Computed values

Crystal; Symmetry; Functional; Remark; Result
orthorhombic HfZr2CN2; Immm; PET-MAD-S 1.6 (machine-learned potential); -; "conventional cell volume 147.5 Å³; number of formula units Z 2"
cubic Y3SiC; Pm-3m; DFT (r2SCAN); -; "conventional cell volume 110.2 Å³; number of formula units Z 1"
orthorhombic Li2Cu2SiTe4; Pnma; DFT (r2SCAN); -; conventional cell volume (36 atoms) 883.4 Å³
monoclinic Ba5Mn6C2P6; Pm; DFT (r2SCAN); -; "conventional cell volume 440.0 Å³; number of atoms in the cell 19"
tetragonal Ba3Ti2O7; I4/mmm; DFT-PBEsol; -; conventional cell volume (Z = 2) 338.2 Å³
tetragonal SmPd5As; P4/mmm; DFT-PBE; -; "conventional cell volume (Z = 1) 123.5 Å³; volume per atom 17.65 Å³"
KAlTe2; C2/c; DFT (r2SCAN); -; "conventional cell volume 596.3 Å³; number of formula units Z 4; volume per atom 37.27 Å³"
IrSi2As3; P21/m; DFT (r2SCAN); -; conventional cell volume (12 atoms) 237.2 Å³
orthorhombic KBr3 (potassium tribromide); Pnma; r2SCAN+rVV10; -; "conventional cell volume 504.3 Å³; number of formula units Z 4; volume per atom 31.52 Å³"
monoclinic NbWMo2; Pm; PET-OMAD-S (machine-learned potential); -; "conventional cell volume 127.3 Å³; number of atoms in the cell 8"
orthorhombic LuZnAl; Imma; DFT-PBE; -; "conventional cell volume (12 atoms) 226.2 Å³; volume per atom 18.85 Å³"
PbBiO2Cl; Cmcm; DFT-PBEsol; -; "conventional cell volume (Z = 4) 383.2 Å³; volume per atom 19.16 Å³"
paraelectric LiNbO3; R-3c; DFT-PBEsol; -; "conventional cell volume (hexagonal axes) 320.1 Å³; number of formula units Z 6"
rhombohedral TiW2N3; R32; DFT (r2SCAN); -; conventional cell volume (hexagonal axes, 18 atoms) 178.0 Å³
orthorhombic TiIr; Cmcm; r2SCAN+rVV10; -; "conventional cell volume 235.7 Å³; number of atoms in the cell 16; volume per atom 14.73 Å³"
tetragonal Ti4MoRh3; P4/mmm; PET-OMat-S (machine-learned potential); -; conventional cell volume (8 atoms) 121.4 Å³
vacancy-ordered double perovskite cesium tin(IV) iodide; -; DFT-PBEsol; -; "conventional cell volume 1543 Å³; number of formula units Z 4"
orthorhombic NbTaSiGe; Pmmm; DFT-PBE; -; "conventional cell volume 65.81 Å³; number of formula units Z 1"
monoclinic SrNb2Si4O14; Pc; DFT (r2SCAN); -; "conventional cell volume 601.9 Å³; number of formula units Z 2"
tetragonal Co7PtPd6; P4/mmm; EAM (force field); -; "conventional cell volume 183.7 Å³; number of formula units Z 1"
tetragonal Ba2Sr2S3O; I4/mmm; MACE-MPA-0+D3(BJ) (machine-learned potential); -; "conventional cell volume 442.9 Å³; number of atoms in the cell 16"
tetragonal BaRhCoP2; I-4m2; WC; -; "conventional cell volume (10 atoms) 183.7 Å³; volume per atom 18.37 Å³"
K2CrCl4; Cmce; r2SCAN+U+rVV10; -; conventional cell volume (28 atoms) 754.6 Å³
ScTi3N5; Pbam; DFT (r2SCAN); -; "conventional cell volume 368.6 Å³; number of atoms in the cell 36"
tetragonal YbAg4; I4/m; DFT (r2SCAN); -; conventional cell volume (Z = 2) 193.1 Å³
orthorhombic CaNb2O5; Pmmn; DFT (r2SCAN); -; "conventional cell volume 219.8 Å³; number of formula units Z 2"
orthorhombic Sr2Pd2Al; Fdd2; PET-OMAD-S (machine-learned potential); -; "conventional cell volume (40 atoms) 950.0 Å³; volume per atom 23.75 Å³"
monoclinic Ag2HfGeO5; P21/c; DFT (r2SCAN); -; "conventional cell volume 953.3 Å³; number of atoms in the cell 72; volume per atom 13.24 Å³"
PtNiSi; I-4m2; PET-OMat-S (machine-learned potential); doubtful; "conventional cell volume 84.86 Å³; number of formula units Z 2; volume per atom 14.14 Å³"
β-erbium dihydride; Fm-3m; DFT (r2SCAN); -; "conventional cell volume (12 atoms) 137.2 Å³; volume per atom 11.43 Å³"
orthorhombic TiNb2Mn; Immm; MACE-MPA-0 (machine-learned potential); -; "conventional cell volume 126.8 Å³; number of atoms in the cell 8"
tetragonal Hf2NbIn; P4/mmm; r2SCAN+rVV10; -; "conventional cell volume 82.52 Å³; number of formula units Z 1; volume per atom 20.63 Å³"